Computed values

r2SCAN predicts that NaCuTiO3 in Pnma has a CBM effective mass of 5.00 m_0.
r2SCAN gives PaFe4P12 in Im-3 a CBM effective mass of 3.40 m_0.
r2SCAN+rVV10 gives Ga3B2P5 in Imm2 a CBM effective mass of 0.31 m_0.
r2SCAN gives orthorhombic Ca2 F5 O2 in No. 65 a CBM effective mass of 5.50 m_0.